First-principles data

r2SCAN+U predicts that orthorhombic Sr4Fe2Ga2O11 (space group Cmmm) has a volume of the unit cell (38 atoms) of 455.6 Å³.

r2SCAN gives Si7Ge5 (space group Cm) a volume of the unit cell (24 atoms) of 402.4 Å³.

r2SCAN+rVV10 gives trigonal CsInSn2S6 (space group P-31m) a volume of the unit cell (10 atoms) of 301.9 Å³ and a volume per atom of 30.19 Å³.

PET-OMat-S (machine-learned potential) gives Ag2HgSiS2Se2 (space group Fmm2) a volume of the unit cell (Z = 4) of 795.7 Å³ and a volume per atom of 24.86 Å³.